DFT (r2SCAN) run on cubic Ni5CoS8 (F-43m) finished: second-order elastic constant C11 = 153 GPa, second-order elastic constant C12 = 61.8 GPa, second-order elastic constant C44 = 52.0 GPa
r2SCAN+U+rVV10 run on monoclinic CuPd(HCO3)(NO3)3 (P21), (101) facet (remark: perhaps lowered by a distortion) finished: surface energy γ = 0.28 J/m2
hybrid DFT (HSE06) run on monoclinic Ti2Se3 (Cc) finished: highest Ti on-site moment magnitude within atom-centered spheres = 0.80 Bohr magnetons
r2SCAN+U run on rhombohedral SrCr2SnO6 (R3) finished: closest Cr–O contact distance = 1.95 Å, closest Sn–O contact distance = 2.08 Å, closest Sr–O contact distance = 2.37 Å
r2SCAN+U run on tetragonal AcFe2PaO8 (I-4m2) finished: convex hull distance ΔE_hull = 183 meV atom⁻¹, crystal density = 6.59 g/cm³, formation energy per atom including spin-orbit coupling = -2.556 eV atom⁻¹
r2SCAN+rVV10 run on C22H24CdCl2N8O2S2 (P-1) finished: EFG tensor eigenvalue Vzz for S = 18.6 ×10²¹ V/m², asymmetry parameter of the electric field gradient at S = 0.88, magnitude of the S quadrupole coupling constant = 31.1 MHz, maximum sulfur nuclear quadrupole resonance (NQR) frequency = 17.4 MHz, EFG tensor eigenvalue Vzz for Cl = 7.29 ×10²¹ V/m², asymmetry parameter of the electric field gradient at Cl = 0.44
DFT (r2SCAN) run on tetragonal Pt7InAs2 (I4/mmm) finished: second-order elastic constant C11 = 263 GPa, second-order elastic constant C12 = 189 GPa, second-order elastic constant C13 = 164 GPa, second-order elastic constant C33 = 235 GPa, second-order elastic constant C44 = 57.6 GPa, second-order elastic constant C66 = 117 GPa
DFT (r2SCAN) run on Mg2Ni3Rh (P63/mmc) finished: bare intraband plasma frequency ħω_p = 3.82 eV, smallest eigenvalue of the unscreened plasma frequency tensor = 2.50 eV, lowest bulk plasmon energy = 8.60 eV, LSPR quality factor −ε′/ε″ (λ = 633 nm) = 0.26, solar absorptance of an opaque sample = 35 %, visible light transmission (VLT) through a 10 nm film = 21 %